First-principles data

With DFT (r2SCAN), we obtain for AlRu2Sb in Fm-3m, #225 a Sb 5p orbital occupancy per atom of 2.9 and a mean energy of the filled antimony 5p states measured from the Fermi level of -5.97 eV. With r²SCAN with spin–orbit coupling, we obtain for WRu2Ba4O12 in R3m, #160 an anisotropy constant K of 1.00 MJ/m³ and an anisotropy energy E_ani of 0.82 meV per magnetic atom. Calculations on SnCuCe3S7 in P63, #173 with DFT (r2SCAN) yield a B_0 of 54 GPa. With vdW-DF2, we obtain for Co6Hf4ZnMg3 in Pm, #6 a volume of 16.9 Å³ per atom. Calculations on amorphous Sb13Ge5Te76S6 with r²SCAN+rVV10 (remark: a learned potential made the glass; this method failed its lab check; its conductivities tend to be low) yield a harmonic Allen-Feldman heat conductivity at 300 K of 0.145 W/(m K) and a thermal diffusivity coefficient at 300 K of 0.126 mm²/s. Calculations on Au2Pd5Sc in Pbam, #55 with DFT (r2SCAN) yield a density of states at the Fermi level of 0.27 per eV per atom. Calculations on SnNiY in Pnma, #62 with DFT (r2SCAN) (remark: metallic, and in good metals electrons carry most of the heat) yield an average sound velocity v_m of 2.84 km s⁻¹, a maximum speed of sound in any direction of 4.99 km s⁻¹, a minimum sound velocity over all directions of 2.01 km s⁻¹, a polycrystalline acoustic impedance of 34.1 MRayl and an amorphous limit of the lattice thermal conductivity at 300 K from the Cahill model of 0.68 W/(m K). Calculations on AlGaNSb in Pmc21, #26 with WC yield a volume of 18.6 Å³ per atom. Calculations on AgBiW2O8 (silver bismuth tungstate) in C2/m, #12 with hybrid DFT (HSE06) yield a high-frequency dielectric constant ε_∞ of 4.82, a refraction index of 2.20, a birefringence Δn of 0.085, a reflectance R (hν < E_g) of 0.140 and a clamped-ion polarisability of 21.5 Å³ per formula unit. With HSE06 with spin–orbit coupling, we obtain for holes in Mg2SrBaF8 in I-4, #82 (remark: The holes are so heavy that they may hop rather than move in bands, which the calculation assumes) a peak thermoelectric power factor per relaxation time at 300 K of 9.2 ×10¹⁰ W/(m K² s), a peak thermoelectric power factor per relaxation time at 600 K of 9.8 ×10¹⁰ W/(m K² s) and a peak thermoelectric power factor per relaxation time at 900 K of 9.3 ×10¹⁰ W/(m K² s). Calculations on holes in SnBaS3 in Pnma, #62 with HSE06 with spin–orbit coupling yield a S at carrier concentration 1e+18 cm⁻³ and T = 600 K of 681 μV/K, a S at carrier concentration 1e+19 cm⁻³ and T = 600 K of 482 μV/K, a S at carrier concentration 1e+20 cm⁻³ and T = 600 K of 285 μV/K and a S at carrier concentration 1e+21 cm⁻³ and T = 600 K of 97 μV/K. Calculations on YPdSn2 in P4/nmm with DFT (r2SCAN) yield a bare plasma frequency ω_pl of 4.87 eV, a root mean square (RMS) electron velocity on the Fermi surface of 8.57 ×10⁵ m/s, a λ × ρ_0 of 18.7 ×10⁻¹⁶ Ω m², a minimum plasma energy ħω_p of 1.11 eV, a Drude plasma energy (maximum over directions) of 5.92 eV and a resistivity scaling figure of merit ρλ for the best axis of 12.8 ×10⁻¹⁶ Ω m². Calculations on ThOs4B4 in P42/n with hybrid DFT (HSE06) yield a computed VBM–CBM gap of 0.00 eV. Calculations on YMgAl in P-62m with DFT (r2SCAN) yield a density of states at the Fermi level of 0.16 per eV per atom. With r²SCAN+U, we obtain for MnP2O7 in P-1, #2 a principal component of the electric field gradient at the manganese site of -0.67 ×10²¹ V/m², a η_Q(Mn) of 0.12, a magnitude of the Mn quadrupole coupling constant of 5.31 MHz and a max. NQR freq. (Mn) of 1.59 MHz. Calculations on the 121Sb Mössbauer spectrum of GaBa3Sb3 in Pnma, #62 with r²SCAN+rVV10 yield a mean IS (vs. InSb) of 0.77 mm/s.